{"compound": "ScSbSe3", "space_group": "#160", "system": "at T = 600 K", "method": "r2SCAN+rVV10", "phonon thermal conductivity in the a direction inside one 100 nm grain [W/m·K]": 1.6, "intragrain lattice thermal conductivity along b for a grain size of 100 nm [W/m·K]": 1.6, "phonon thermal conductivity in the c direction inside one 100 nm grain [W/m·K]": 0.41}
{"compound": "Y2SrSe4", "space_group": "#63", "system": "at T = 600 K", "method": "r2SCAN+rVV10", "phonon thermal conductivity in the a direction inside one 100 nm grain [W/m·K]": 1.2, "intragrain lattice thermal conductivity along b for a grain size of 100 nm [W/m·K]": 0.87, "phonon thermal conductivity in the c direction inside one 100 nm grain [W/m·K]": 0.80}
{"compound": "ZnMgSeS", "space_group": "#160", "system": "at T = 300 K", "method": "r²SCAN", "phonon thermal conductivity in the a direction inside one 100 nm grain [W/m·K]": 10, "intragrain lattice thermal conductivity along b for a grain size of 100 nm [W/m·K]": 10, "phonon thermal conductivity in the c direction inside one 100 nm grain [W/m·K]": 5.7}
{"compound": "triclinic gadolinium pyrosilicate", "system": "at T = 300 K", "method": "r²SCAN", "phonon thermal conductivity in the a direction inside one 100 nm grain [W/m·K]": 1.6, "intragrain lattice thermal conductivity along b for a grain size of 100 nm [W/m·K]": 1.7, "phonon thermal conductivity in the c direction inside one 100 nm grain [W/m·K]": 1.3}